Crystal  Space group  Case  Theory  Remark  Result  expt.
cubic potassium manganese fluoride  -  -  HSE06+D3  -  modulus of elasticity in shear (isotropic) 32.0 GPa; orientation-averaged Young's modulus 83.5 GPa; isotropic Poisson's ratio 0.302; single-crystal elastic constant C11 130 GPa; single-crystal elastic constant C12 40.8 GPa; single-crystal elastic constant C13 40.8 GPa  shear modulus 30.96 GPa (cubic perovskite, 298 K, Hill average of single-crystal elastic constants, ultrasonic pulse), Poisson's ratio 0.294 (perovskite, single crystal, 298 K, Hill average of single-crystal constants, ultrasonic pulse), C11 114.6 GPa (perovskite, single crystal, 298 K, Brillouin light scattering), C12 40.5 GPa (cubic, single crystal, Brillouin scattering)
AlN  Fm-3m  -3.6% biaxial strain in the (001) plane  AM05  -  min. optical phonon freq. at Γ (imag. as negative) 317.5 1/cm; direction-averaged optical dielectric constant 5.032; mean long-wavelength refractive index 2.243; linear birefringence (e-ray index minus o-ray index) 0.073  unstrained AlN (P63mc): electronic permittivity 4.6, refractive index 2.15 (at 413.3 nm)
Hf4ZrN4  No. 87  -0.5% biaxial strain in the (001) plane  PET-MAD-S 1.6 (machine-learned potential)  -  E_strain 1.050 meV atom⁻¹; mean biaxial stress (tension positive) -2.588 GPa  -
Co3AgC  No. 221  -  HSEsol  doubtful  shear modulus (VRH average) 98.11 GPa; aggregate Young's modulus Y (VRH) 250.2 GPa; single-crystal elastic constant C11 353.3 GPa; single-crystal elastic constant C12 101.1 GPa; single-crystal elastic constant C44 82.88 GPa; Poisson's ratio (Hill) 0.275  -
Li4SnSe4  Pnma  -  r2SCAN+rVV10  without LO-TO splitting  top zone-centre optical mode 428 1/cm  -
(100)-oriented A15 Ti3Ir surface  -  -  r2SCAN+rVV10  -  specific surface energy 2.52 J m⁻²  -
GaAl2P3  Pmn21  -  r2SCAN  -  volume per atom 20.5 A^3/atom  -
CaBiF5  No. 15  -  r2SCAN shifted to the HSE06 gap  -  direct absorption edge (α = 1 μm⁻¹) 5.24 eV; calculated absorption onset relative to the band gap 0.00 eV; direct absorption edge (α = 10 μm⁻¹) 5.44 eV; α at 589 nm (direct transitions only) 0.00 per μm; maximum theoretical PV efficiency for a 0.5-micrometer-thick absorber (direct absorption only) 0.0 %  -
AgPbAsS3  No. 14  As vacancy (V_As)  r2SCAN with HSE06 band edges  -  zero-phonon line (ZPL) for electron capture at q = 0 1.16 eV; lattice relaxation energy for electron capture by the 0 charge state 0.36 eV; average phonon energy ⟨ħω⟩ for electron trapping at a defect of charge 0 22 meV; lower-bound Huang-Rhys factor for capture of an electron by the defect with charge 0 16.3; classical barrier height E_b for radiationless electron capture at defect charge 0 0.45 eV; vertical emission energy for radiative electron capture by the 0 state 0.80 eV  -
FeV(PO4)2(OH)2  No. 2  -  r2SCAN+U  -  calculated energy band gap 1.75 eV  -
Gd2Co2Br  No. 187  -  r2SCAN  -  occupation n_4p per Br atom 5.4; centre of gravity of the occupied Br 4p states with respect to the Fermi energy -6.01 eV  -
Sr2CaB2Se6  No. 12  -  LDA  -  electron band mass 0.80 m_0  -
InAsTe3  P21/m  -  HSE06  -  calculated smallest direct gap 0.48 eV  -
Ti4C2BiS  No. 187  -  r2SCAN  -  electric field gradient V_zz at C 0.32 ×10²¹ V/m²; η_Q(C) 0.00; electric field gradient V_zz at Bi -60.8 ×10²¹ V/m²; η_Q(Bi) 0.00; Bi quadrupolar coupling constant C_Q (absolute value) 621 MHz; highest nuclear quadrupole resonance frequency of bismuth 103 MHz  -
Hf3O3N2  No. 8  H interstitial (H_i)  DD-RSH-CAM  further charges may be stable  ε(+1/-1) − E_v 3.48 eV; E_c − ε(+1/-1) 1.75 eV  -
Y5Rh4Ga  No. 123  -  r2SCAN  -  average interband ε₂ between 800 and 2500 nm 38  -
rock-salt lanthanum monoxide  -  -  anisotropic Eliashberg theory in PBEsol  -  anisotropic Eliashberg T_c 2.8 K  -
Ga2SbP  P-4m2  -  r2SCAN+rVV10  -  average vibrational frequency of the gallium atoms 171 1/cm; average vibrational frequency of the antimony atoms 141 1/cm; average vibrational frequency of the phosphorus atoms 289 1/cm  -
Ba4PNI2  No. 10  -  r2SCAN+rVV10  -  E above hull 46 meV atom⁻¹; cohesive energy 3.98 eV atom⁻¹; density 4.94 g/cc; DFT+SOC formation energy -1.459 eV atom⁻¹  -
BaPd  No. 63  -  r2SCAN + spin-orbit coupling  The undoped crystal's own electrons and holes change the coefficient by 10 μV/K or more up to 10²⁰ per cm³ at 300 K, up to 10²¹ at 600 K and up to 10²¹ at 900 K, and the second set's often at heavier doping and lower temperature too. Those values hang on the overlap, and on giving electrons and holes the same relaxation time  σ_a/τ (undoped, 300 K) 30 ×10¹⁸ per Ω m s; σ_a/τ (undoped, 600 K) 38 ×10¹⁸ per Ω m s; σ_a/τ (undoped, 900 K) 50 ×10¹⁸ per Ω m s; ratio of b-axis electrical conductivity to relaxation time at room temperature without doping 37 ×10¹⁸ per Ω m s; ratio of b-axis electrical conductivity to relaxation time at 600 K without doping 42 ×10¹⁸ per Ω m s; ratio of b-axis electrical conductivity to relaxation time at 900 K without doping 50 ×10¹⁸ per Ω m s  -
KSi2P3  C2/c  Co on Si's site  r2SCAN, against HSE06's band edges  -  depth of the donor charge transition level from the CBM 1.19 eV; acceptor charge transition level referenced to the VBM 0.83 eV; deepest defect transition level, from the nearer of the VBM and CBM 0.83 eV  -
zinc nitrate (Zn(NO3)2)  No. 205  -  r2SCAN  -  specific heat capacity at constant volume c_V (T = 298 K) 0.731 kJ/(kg K)  -
Au5Ag4  No. 139  Hg on the Au site (Hg_Au) (next to 4 Ag and 8 Au), 1 in 15  r2SCAN+D3(BJ)  -  electronic density of states near the Fermi level (within about 0.4 eV) 0.290 states/eV per atom  -
In2Al5Sb7  No. 44  neutral Sb vacancy (V_Sb) (site 1 of 4), 28-atom cell, from the pure elements  PBEsol  -  formation enthalpy 2.59 eV  -